crystal, space group, method, net magnetic moment [μB per formula unit]
orthorhombic Hf3LaN5, Cmcm, r2SCANh, 0.00